Computed values

MnNi$_8$ in I4/mmm
functional: r2SCAN meta-GGA
unscreened Drude ħω_p: 5.91 eV
ħω of the lowest plasmon: 11.77 eV
LSPR quality factor −ε′/ε″ (λ = 633 nm): 0.23
solar absorptance α$_s$ (opaque): 32 %
visible light transmission (VLT) through a 10 nm film: 17 %
width of the hyperbolic region: 0.00 eV

Ti$_3$Si in Pmmn
functional: r2SCAN meta-GGA
E$_{form}$: -0.48 eV atom⁻¹

EuCoAs2 in Cmcm
functional: r2SCAN meta-GGA
average volume per atom: 18.9 Å^3/atom

wurtzite GaN in P63mc, Mg on Ga's site next to a vacancy of Ga
functional: HSE06 hybrid DFT
remark: Mg_Ga–v_Ga(-4) may not be converged; Mg_Ga–v_Ga can rearrange into a lower defect; shallow levels aren't counted
lowest stable q: -4 e

NaBaIrH6 in F-43m
functional: HSE06 hybrid DFT
electronic part of the relative permittivity (ε$_{el}$): 3.40
refractive index: 1.84
double refraction: 0.000
below-gap reflectance: 0.088
electronic polarizability α$_e$: 12.5 Å³ per formula unit

InPu$_2$Cl$_6$ in P$\bar{3}$1m
functional: HSE06 hybrid DFT
computed minimum vertical gap between the valence and conduction bands: 0.68 eV

NaLa$_2$TlTe$_4$ in P2/m, Cd$_\text{Tl}$, 1 in 4
functional: mBEEF
maximum local spin moment: 0.284 Bohr magnetons

Au$_4$In in C2/m
functional: r2SCAN meta-GGA
gold 5d density of states at the Fermi energy per eV per gold atom: 0.080
indium 5s density of states at the Fermi energy per eV per indium atom: 0.18
indium 5p density of states at the Fermi energy per eV per indium atom: 0.34